{"formula": "CaO2", "sg": "C2/c", "xc": "PBEsol", "unit-cell volume (Z = 4) [Å³]": 145.2, "volume per atom [Å³]": 12.10}
{"formula": "Na5NiO3Se", "sg": "Pmc21", "xc": "r2SCAN", "unit-cell volume (20 atoms) [Å³]": 333.2}
{"formula": "Nb5W", "sg": "C2/m", "xc": "r2SCAN", "unit-cell volume [Å³]": 211.1, "number of formula units Z": 2}
{"formula": "LaSc5Zn4", "sg": "P4/mmm", "xc": "PBEsol", "unit-cell volume [Å³]": 201.1, "number of atoms in the cell": 10}
{"formula": "V4Cr2N3", "sg": "C2", "xc": "r2SCAN", "unit-cell volume [Å³]": 180.5, "number of formula units Z": 2}
{"formula": "B2 ScAg", "sg": "Pm-3m", "xc": "LDA", "unit-cell volume [Å³]": 37.04, "number of atoms in the cell": 2}
{"formula": "Ca2Th4P5", "sg": "P-3m1", "xc": "r2SCAN", "unit-cell volume (Z = 1) [Å³]": 301.7}
{"formula": "InGaN2", "sg": "P-4m2", "xc": "PBE+D4", "unit-cell volume [Å³]": 53.67, "number of atoms in the cell": 4, "volume per atom [Å³]": 13.42}
{"formula": "CsCoS2", "sg": "R3m", "xc": "PBEsol", "unit-cell volume (hexagonal axes, 12 atoms) [Å³]": 237.4}
{"formula": "Li3TaTe4", "sg": "P-43m", "xc": "r2SCAN+rVV10", "unit-cell volume (Z = 1) [Å³]": 277.2}
{"formula": "CsAgBr2", "sg": "P4/nmm", "xc": "mBEEF", "unit-cell volume [Å³]": 303.7, "number of formula units Z": 2}
{"formula": "Cu2FCl", "sg": "P4/mmm", "xc": "LDA", "unit-cell volume (Z = 1) [Å³]": 51.22}
{"formula": "Cs2SnGeBr6", "sg": "P4/mmm", "xc": "PBE", "unit-cell volume [Å³]": 777.7, "number of formula units Z": 2, "volume per atom [Å³]": 38.88}
{"formula": "BaGa4Se7", "sg": "Pc", "xc": "r2SCAN-L", "unit-cell volume (Z = 2) [Å³]": 650.2}
{"formula": "Li4ZrNbTe2O12", "sg": "P1", "xc": "r2SCAN", "unit-cell volume [Å³]": 214.2, "number of formula units Z": 1, "volume per atom [Å³]": 10.71}
{"formula": "Hg2ZnSe3", "sg": "P-3m1", "xc": "r2SCAN", "unit-cell volume [Å³]": 132.2, "number of atoms in the cell": 6}
{"formula": "CeAs", "sg": "Fm-3m", "xc": "r2SCAN+rVV10", "unit-cell volume [Å³]": 221.9, "number of formula units Z": 4, "volume per atom [Å³]": 27.74}
{"formula": "PbZnSSe", "sg": "R3m", "xc": "rev-vdW-DF2", "unit-cell volume (hexagonal axes) [Å³]": 998.0, "number of atoms in the cell": 36}
{"formula": "MoIr2Pt6", "sg": "P-31m", "xc": "r2SCAN", "unit-cell volume [Å³]": 135.2, "number of formula units Z": 1}
{"formula": "LaLuSc2O6", "sg": "I-42m", "xc": "SevenNet-0 (machine-learned potential)", "unit-cell volume (Z = 2) [Å³]": 256.3}
{"formula": "Ba2TiPbO6", "sg": "P4/mmm", "xc": "SevenNet-0 (machine-learned potential)", "unit-cell volume (Z = 1) [Å³]": 147.6}
{"formula": "Sr2MgCl6", "sg": "C2/m", "xc": "rev-vdW-DF2", "unit-cell volume [Å³]": 446.4, "number of atoms in the cell": 18, "volume per atom [Å³]": 24.80}
{"formula": "ordered ZnSiAs1.5P0.5", "sg": "C2", "xc": "mBEEF", "unit-cell volume [Å³]": 334.0, "number of atoms in the cell": 16}
{"formula": "InGaAl2N4", "sg": "Ama2", "xc": "PET-OMat-S (machine-learned potential)", "unit-cell volume [Å³]": 387.4, "number of formula units Z": 4, "volume per atom [Å³]": 12.11}
{"formula": "FeRuAl6", "sg": "Pmn21", "xc": "r2SCAN", "unit-cell volume [Å³]": 259.3, "number of formula units Z": 2, "volume per atom [Å³]": 16.21}
{"formula": "Y5LaN6", "sg": "C2/m", "xc": "PBEsol", "unit-cell volume (Z = 2) [Å³]": 358.9}
{"formula": "Rh2VSn", "sg": "I4/mmm", "xc": "PET-OMATPES (a learned potential that was trained on r2SCAN), at its own relaxed structure and not DFT's", "unit-cell volume (8 atoms) [Å³]": 121.9}
{"formula": "Cd2Zn3S3Se2", "sg": "R-3m", "xc": "PBEsol", "unit-cell volume (hexagonal axes) [Å³]": 550.6, "number of formula units Z": 3}
{"formula": "CoMoGe2", "sg": "P21", "xc": "PBEsol", "unit-cell volume [Å³]": 110.3, "number of formula units Z": 2, "volume per atom [Å³]": 13.79}
{"formula": "Pd2InSn", "sg": "P4/mmm", "xc": "r2SCAN", "unit-cell volume (Z = 1) [Å³]": 71.79}
{"formula": "CoNiSi4", "sg": "P4/mmm", "xc": "PET-OMat-S (machine-learned potential)", "unit-cell volume (Z = 1) [Å³]": 77.64, "volume per atom [Å³]": 12.94}
{"formula": "Mg2HgZnSeTe3", "sg": "Pm", "xc": "PBEsol", "unit-cell volume (8 atoms) [Å³]": 244.0, "volume per atom [Å³]": 30.50}